1. Ba<sub>2</sub>PdGa<sub>3</sub> in Fmmm: DFT-r2SCAN palladium electric field gradient (V<sub>zz</sub>) 10.3 ×10²¹ V/m², EFG asymmetry parameter η at the Pd site 0.15, Pd quadrupolar coupling constant C<sub>Q</sub> (absolute value) 165 MHz, highest pure quadrupole resonance frequency of palladium 49.1 MHz
2. NaNiF4 in P21/c: r²SCAN+U shifted to the HSE06 gap absorption threshold for vertical transitions at α = 1 μm⁻¹ 3.26 eV, calculated absorption threshold measured from the band-gap energy 0.02 eV, absorption threshold for vertical transitions at α = 10 μm⁻¹ 3.28 eV, coefficient of direct absorption for 589 nm light 0.00 per μm, theoretical maximum power conversion efficiency of a 0.5 μm thick solar cell from direct absorption 2.5 %
3. amorphous Zr<sub>33.33</sub>O<sub>66.67</sub>, Al in an interstitial position, mean over sites: DFT-HSE06 (remark: this method missed its lab check; a learned potential made the glass; only 2 of 6 sites gave a value) vertical CTL (+2 → +3) vs. VBM 2.11 eV, vertical (Franck–Condon) +2 → +3 transition level below the CBM 3.14 eV
4. Cu<sub>6</sub>TiMoSe<sub>8</sub> in P-42m, at 300 K: DFT-r2SCAN phonon thermal conductivity 5.2 W m⁻¹ K⁻¹, lattice thermal conductivity κ<sub>pure</sub> of isotopically pure material 5.3 W m⁻¹ K⁻¹, κ<sub>L</sub> at 100 nm grain size 2.7 W m⁻¹ K⁻¹, lattice contribution to the thermal diffusivity 2.9 mm²/s, volumetric heat capacity at constant volume 1.77 MJ/(m³ K), heat-capacity-weighted anharmonic phonon linewidth as a percentage of frequency 1.4
5. Gd<sub>2</sub>SCl<sub>4</sub> in C2/c: DFT-r2SCAN RMS atomic displacement (Gd, a axis, 298 K) 0.109 Å, √⟨u_b²⟩ of Gd at 298 K 0.097 Å, rms vibrational amplitude of gadolinium in the c direction at 298 K 0.087 Å, RMS atomic displacement (S, a axis, 298 K) 0.099 Å, √⟨u_b²⟩ of S at 298 K 0.099 Å, rms vibrational amplitude of sulfur in the c direction at 298 K 0.087 Å
6. Ba<sub>2</sub>Pb<sub>2</sub>As<sub>2</sub>O in I4/mmm, on the lattice of Ba2Ca2As2O: MACE-MPA-0 (machine-learned potential) lowest ω<sub>opt</sub>(Γ) (< 0 if imaginary) 26.92 cm^-1
7. Hf<sub>3</sub>S<sub>2</sub>Se<sub>2</sub>Te<sub>2</sub> in P3m1: DFT (LDA) electronic DOS in a window of about ±0.2 eV centered on the Fermi energy 0.236 states/eV per atom
8. BaCuInSe3 in Cmcm, T/K = 300: r²SCAN+rVV10 median v<sub>g</sub> (heat carriers, lowest-κ direction) 1.2 km s⁻¹, κ-weighted median phonon lifetime for transport along the least conductive direction 8.4 ps
9. BaThBr6 in Pmma, Br vacancy, site 2f at 0.25 0.5 0.04: r²SCAN+rVV10 with HSE06 band edges (remark: further charges may be stable) emission linewidth at 300 K for hole capture by the 0 charge state 0.42 eV
10. LaScAl<sub>2</sub> in P4/mmm: DFT-r2SCAN atomic volume 23.3 A^3/atom
11. Ga<sub>2</sub>SnSe<sub>4</sub> in Cccm, Se vacancy defect, site 8l at 0.23 0.92 0, in the growth that favours it most: r²SCAN+rVV10 with HSE06 band edges (remark: further charges may be stable; The perfect crystal gains by a distortion that a defect or a carrier set off in another calculation, so it is probably unstable at 0 K, and these numbers are for the undistorted form) formation energy at the VBM for charge state +2 -0.16 eV, formation energy at the VBM for charge state 0 1.43 eV
12. Cs<sub>2</sub>TlCrBr<sub>6</sub> in Fm-3m: r²SCAN+U+rVV10 ΔH<sub>f</sub> -1.44 eV atom⁻¹
13. KNdW2O8 in C2/m, (010) surface, ending in Nd over 2 O and W, from the bulk band edges: DFT-HSE06 (remark: 4f levels left out) surface IP 6.11 eV
14. La<sub>3</sub>MnPd<sub>12</sub> in P4/mmm: DFT-r2SCAN elastic shear modulus 42.3 GPa, E-modulus 114 GPa, Poisson coefficient 0.35, calculated density 10.3 g/cm^3, bulk modulus 125 GPa, elastic anisotropy (universal index) 0.19
15. Cu<sub>4</sub>Au<sub>3</sub>Ga<sub>2</sub> in C2/m: DFT-r2SCAN per-atom electron population of the occupied Ga(4p) states 2.6, occupied Ga 4p band center relative to the Fermi level -4.30 eV
16. Al deposited on Si (001): DFT-r2SCAN specific interface energy γ<sub>i</sub> 1.01 J/m2